MgCd2ZnO4 (Amm2) by SG4 -> unit cell volume 223.0 Å³, number of formula units Z 2
rutile tin(IV) oxide (P4₂/mnm, No. 136) by r²SCAN -> volume of the unit cell 72.60 Å³, number of formula units Z 2
NaBiS2 (Cm) by HSE06 -> unit-cell volume (32 atoms) 786.9 Å³
Ni4Pd (I4/m) by r2SCAN+rVV10 -> volume of the unit cell 113.7 Å³, number of atoms in the cell 10
tetragonal Co₂UN₂ (I4₁/amd, No. 141) by r²SCAN -> cell volume V 245.6 Å³, number of formula units Z 4, volume per atom 12.28 Å³
cubic Al₃Ag (Pm3̄m, No. 221) by EAM (force field) -> volume of the conventional unit cell (4 atoms) 66.78 Å³
tetragonal Ba₅In (P4/mmm, No. 123) by r2SCAN+SOC -> cell volume (Z = 1) 344.0 Å³
PaC (Cmcm) by r2SCAN+rVV10 -> unit cell volume (Z = 4) 126.4 Å³
monoclinic CsRbLiSb (P2₁/m, No. 11) by SevenNet-0+D3(BJ) (machine-learned potential) (remark: doubtful: it relaxed to a cell whose proportions differ from the given one's by over 8%) -> volume of the conventional unit cell 324.3 Å³, number of atoms in the cell 8
orthorhombic MgAl₂ (Cmmm, No. 65) by PBE -> unit-cell volume (Z = 4) 219.5 Å³
fcc indium metal by PBE -> cell volume 110.6 Å³, number of atoms in the cell 4
cubic Li₆CdCl₈ (Fm3̄m, No. 225) by PBE -> unit cell volume 1144 Å³, number of formula units Z 4
rhombohedral Na₈O(PO₄)₂ (R3̄, No. 148) by r²SCAN -> volume of the unit cell (hexagonal axes) 801.4 Å³, number of atoms in the cell 57
rhombohedral KLiNb₂O₆ (R3, No. 146) by PBE -> cell volume V (hexagonal axes) 467.2 Å³, number of atoms in the cell 30
monoclinic La₄PdCu₃ (Pm, No. 6) by r²SCAN -> unit cell volume 199.8 Å³, number of formula units Z 1, volume per atom 24.98 Å³
Cd7STe6 (I-4m2) by r²SCAN -> unit-cell volume 943.2 Å³, number of formula units Z 2